Simulation summary

Crystal & Symmetry & Theory & Result \\
\hline
TaPt2S3TeSe2 & Cm & rVV10 & volume of the unit cell 400.9 Å³; number of formula units Z 2; volume per atom 22.27 Å³ \\
wurtzite GaP & P6$_{3}$mc, no. 186 & GFN1-xTB (tight binding) & volume of the unit cell (4 atoms) 90.13 Å³ \\
YbSb2O4Cl & P21/c, #14 & r²SCAN & volume of the unit cell 259.4 Å³; number of atoms in the cell 16 \\
InAl3P3Sb & P3m1 & HSE & volume of the unit cell 190.5 Å³; number of formula units Z 1 \\
tetragonal AuAlSiTe$_{4}$ & I-4, no. 82 & HSE06+D3 & volume of the unit cell 395.2 Å³; number of atoms in the cell 14; volume per atom 28.23 Å³ \\
orthorhombic V$_{2}$C & Pnma, no. 62 & r²SCAN & volume of the unit cell (Z = 4) 129.2 Å³; volume per atom 10.77 Å³ \\
rhombohedral CsO$_{3}$Cl & R3m, no. 160 & PET-OMat-S (machine-learned potential) & volume of the unit cell (hexagonal axes) 321.7 Å³; number of formula units Z 3; volume per atom 21.45 Å³ \\
monoclinic Sn$_{2}$SeS & C2/m, no. 12 & r²SCAN & volume of the unit cell 414.1 Å³; number of formula units Z 4 \\
kesterite Cu$_{2}$ZnSnS$_{4}$ & - & SevenNet-l3i5 (machine-learned potential) & volume of the unit cell 326.2 Å³; number of atoms in the cell 16 \\
cubic SnGe$_{2}$N$_{4}$ & Fd-3m, no. 227 & PET-MAD-S 1.6 (machine-learned potential) & volume of the unit cell 613.4 Å³; number of formula units Z 8 \\
EuSnS2 & Pmc21 & r2SCAN+rVV10 & volume of the unit cell 201.0 Å³; number of formula units Z 2 \\
monoclinic ScAlTiO$_{5}$ & P2$_{1}$/c, no. 14 & r²SCAN & volume of the unit cell 360.6 Å³; number of formula units Z 4 \\